Simulation summary

Calculations on a HfSSe/arsenene heterobilayer with HSE06 with r2SCAN's spin-orbit shift yield a computed band gap Eg of the bottom layer of 2.117 eV and a computed band gap Eg of the top layer of 1.411 eV. With DFT (r2SCAN), we obtain for Cu4CdZnSn2S8 (P-42m) a percentage change in lattice constant a for a volume change of 1% of 0.33 and a percent c-axis strain at 1% volumetric strain of 0.34.